BeZnS2 [P3m1] by PBE → lowest zone-center optical phonon frequency (negative if imaginary) 111.0 cm-1